First-principles data

## La2MgNiO6 (C2/m)
r2SCAN+U, harmonic, at constant volume results
C_V at 298 K (harmonic, r²SCAN+U): 193 J/(mol K)

## Ca2MnF6 (P-3m1)
harmonic phonons (r2SCAN+U, with PBEsol+U's Born charges) results
C_V at 298 K (harmonic, r²SCAN+U): 196.2 J/(mol K)

## orthorhombic LiScGeO4 (Pnma, No. 62), element: Li
r2SCAN+U, harmonic, at constant volume results
C_V at 298 K (harmonic, r²SCAN+U): 129.5 J/(mol K)